We ran r2SCAN+U on Li2Ni31O32 in Cmmm, No. 65 and found that its total magnetic moment per formula unit is 2.00 μB.
When PbLu6Y5O18 in Pm, No. 6 is calculated with r²SCAN, the total magnetic moment per formula unit is 0.00 μB.